1. monoclinic Ce$_{2}$AgBr$_{8}$ [No. 12]: r²SCAN+rVV10 spin polarisation of current 100 %